Calculated properties

With SevenNet-l3i5 (machine-learned potential), we obtain for Ag7AuSn [Imm2] a VRH shear modulus G of 13.93 GPa, an E_VRH of 39.66 GPa, a maximum zone-centre phonon frequency ω_max of the modelled cell of 128.1 cm⁻¹, a mixing enthalpy with respect to I4/mmm Au8Sn and I4/mmm Ag8Sn of -12.30 meV atom⁻¹, a ν_VRH of 0.423 and a v_L (polycrystal) of 3.152 km s⁻¹.